WMo2N3 in P-6m2 was studied in PBEsol, where its unit-cell volume (Z = 2) equals 118.3 Å³. 1T-rhodium ditelluride in P3̄m1 was studied in RPBE, where its unit cell volume (3 atoms) equals 78.55 Å³. L12 ScRh₃ was studied in revTPSS, where its cell volume V (4 atoms) equals 58.32 Å³. K₄MgCl₆ in R3̄c was studied in r2SCAN, where its unit cell volume (hexagonal axes, Z = 6) equals 1843 Å³. Within r2SCAN, SrPt₂P₂ in I4/mmm is found to have a volume of the conventional unit cell of 178.8 Å³ and a number of formula units Z of 2. CaC₂ (calcium dicarbide) in I4/mmm was studied in PBE, where its volume of the unit cell (Z = 2) equals 96.44 Å³. Within r²SCAN+rVV10, CsCu₆P₂ in P4/mmm is found to have a conventional cell volume (9 atoms) of 157.3 Å³ and a volume per atom of 17.48 Å³. Cd3SnSeTe3 in R3m was studied in r2SCAN, where its cell volume (hexagonal axes) equals 665.9 Å³, its number of atoms in the cell equals 24 and its volume per atom equals 27.75 Å³.